Simulation summary

PBEsol run on CuZr2Sb3 [P-4m2] finished: unit cell volume = 128.7 Å³, number of formula units Z = 1